Simulation summary

ZrSe2 in P-3m1, temperature: 300 by r²SCAN+rVV10 => κ_L,c(300 K) from DFT (r2SCAN) + phonon BTE 2.23 W/m·K